Fe2Ir5Ni2Si (P4/mmm)
functional: OFR2
density of states within about 0.2 eV of the Fermi level: 1.144 states/eV per atom

orthorhombic Ti3Os (Immm, No. 71)
functional: DFT (PBEsol)
density of states within about 0.2 eV of the Fermi level: 1.089 states/eV per atom
mean Fermi velocity: 2.777 10⁵ m/s
shear modulus (Hill average): 85.95 GPa
Young's modulus (Hill average): 220.6 GPa
Poisson's ratio (Hill average): 0.283
longitudinal speed of sound in a polycrystal: 5.603 km/s

NbB (I41/amd), at 10 GPa
functional: DFT (r2SCAN)
density of states within about 0.2 eV of the Fermi level: 0.248 states/eV per atom

trigonal HfSeTe (P3m1, No. 156), at 4.5 GPa
functional: rVV10
density of states within about 0.2 eV of the Fermi level: 0.254 states/eV per atom
mean Fermi velocity: 4.129 10⁵ m/s

La2GaO2 (I4/mmm)
functional: HSEsol+SOC
density of states within about 0.2 eV of the Fermi level: 0.729 states/eV per atom

orthorhombic Fe4PtNi (Cmmm, No. 65), +1.6% biaxial strain in the (001) plane
functional: DFT (r2SCAN)
density of states within about 0.2 eV of the Fermi level: 0.726 states/eV per atom
spin polarisation near the Fermi level: -58.94 %
largest spin moment on one atom: 2.914 μB

monoclinic ZrVSe4 (P2/m, No. 10), isolated sheet, 2 layers
functional: TM
density of states within about 0.2 eV of the Fermi level: 0.378 states/eV per atom
spin polarisation near the Fermi level: 74.08 %
largest spin moment on one atom: 1.300 μB

monoclinic Y3Ag2Si4(010) surface (C2/m, No. 12), 6.3 Å film
functional: DFT (r2SCAN)
density of states within about 0.2 eV of the Fermi level: 0.462 states/eV per atom